Q: What does BLYP give for MgPbZnSe3 in P3m1?
A: The minimum optical phonon frequency ω_min at the Γ point (imaginary modes negative) is 26.26 cm⁻¹.

Q: What does r2SCAN+rVV10 with HSE06 band edges give for Ar(100) (Fm-3m)/Rb2PtS2(001) (Immm)?
A: The valence-band offset (film minus the substrate) is -8.54 eV and the conduction-band offset (film minus the substrate) is -0.541 eV.

Q: What does HSE06 give for BePt4S5 in I-4m2 (temperature: 300)?
A: The lattice thermal conductivity along the most conductive direction at 300 K from the Boltzmann transport equation with HSE06 is 72.58 W/mK, the isotopically pure mean κ_L at 300 K (HSE06, BTE) is 60.40 W/mK, the four-phonon scattering fraction for heat-carrying phonons at 300 K (BTE, HSE06) is 7.0 %, the mean free path above which phonons carry half of the heat at 300 K (Boltzmann transport, HSE06) is 191.4 nm, the lattice contribution to the a-axis thermal conductivity at 300 K (HSE06 + BTE) is 72.58 W/mK and the lattice contribution to the thermal conductivity along b at 300 K (Boltzmann transport, HSE06 hybrid functional) is 72.58 W/mK.

Q: What does HSE06 give for CsLiVCl6 in P312?
A: The largest magnitude of the magnetisation integrated over one V-centred atomic sphere is 0.96 μB.

Q: What does r2SCAN give for the (001) surface of Fe4Ni5 in I4/mmm?
A: The surface energy σ is 2.40 J m⁻².

Q: What does r2SCAN shifted to the HSE06 gap give for LiTl3F6 in Fm-3m?
A: The long-wavelength limit of the optical refractive index n_∞ is 1.81, the ε_∞ is 3.29, the 589 nm refractive index is 1.86, the Abbe number (ν_d) is 27, the direct absorption edge (α = 1 μm⁻¹) is 4.31 eV and the calculated excess of the optical onset over the energy gap is 0.01 eV.

Q: What does PBEsol give for Ag5Co in P4/mmm?
A: The formation energy is 0.19 eV/atom.

Task: estimate the HSE06 result for the (v(Ti) + H(i)) complex in anatase (TiO2) (remark: the host may rearrange around v_Ti–H_i(+1); the host may rearrange around v_Ti(0)).
Answer: binding energy of the complex (v(Ti)[0] + H(i)[+] -> (v(Ti)-H(i))[+], isolated defects minus complex) 0.82 eV

Q: What does r2SCAN give for HfZr3O in Pm-3m?
A: The electric field gradient (EFG) V_zz at hafnium nuclei is 0.00 ×10²¹ V/m², the electric field gradient (EFG) V_zz at zirconium nuclei is 0.58 ×10²¹ V/m², the quadrupole asymmetry parameter for zirconium is 0.00, the Zr quadrupolar coupling constant C_Q (absolute value) is 2.49 MHz, the highest Zr NQR frequency is 0.746 MHz and the electric field gradient (EFG) V_zz at oxygen nuclei is 0.00 ×10²¹ V/m².

Task: estimate the r2SCAN+SOC result for SrGa2Te4 in Cccm (remark: The undoped crystal's own electrons and holes change the coefficient by 10 μV/K or more up to 10¹⁸ per cm³ at 600 K and up to 10¹⁹ at 900 K, and the second set's often at heavier doping and lower temperature too. Those values, of which some even have their sign reversed, hang on the gap, and on giving electrons and holes the same relaxation time. r2SCAN usually makes a gap too narrow. HSE06 gives these bands a gap of 0.85 eV).
Answer: conductivity-to-relaxation-time ratio (undoped, c direction, 300 K) 4.4e-05 ×10¹⁸ per Ω m s, conductivity-to-relaxation-time ratio (undoped, c direction, 600 K) 0.022 ×10¹⁸ per Ω m s and conductivity-to-relaxation-time ratio (undoped, c direction, 900 K) 0.23 ×10¹⁸ per Ω m s

Q: What does r2SCAN+rVV10 give for Cu2MnSbS4 in I-42m?
A: The magnetization M is 0.51 μ_B/atom.

Task: estimate the r2SCAN+rVV10 result for Ca4BiNTe in Cmcm (at 600 K).
Answer: intragrain lattice thermal conductivity along a for a grain size of 100 nm 1.5 W/mK, κ_L along b in a single 100 nm grain 0.72 W/mK and κ_L along c in a single 100 nm grain 1.5 W/mK